First-principles data

orthorhombic Sm₂Co₅B₂ (#63) by r2SCAN meta-GGA => states at the Fermi level per eV per atom of its element (Sm 5d) 0.35, states at the Fermi level per eV per atom of its element (Co 3d) 0.69, states at the Fermi level per eV per atom of its element (B 2p) 0.18
cubic VMnRuGa (#216) by r2SCAN meta-GGA => states at the Fermi level per eV per atom of its element (V 3d) 0.55, states at the Fermi level per eV per atom of its element (Mn 3d) 0.57, states at the Fermi level per eV per atom of its element (Ru 4d) 0.36, states at the Fermi level per eV per atom of its element (Ga 4s) 0.008, states at the Fermi level per eV per atom of its element (Ga 4p) 0.11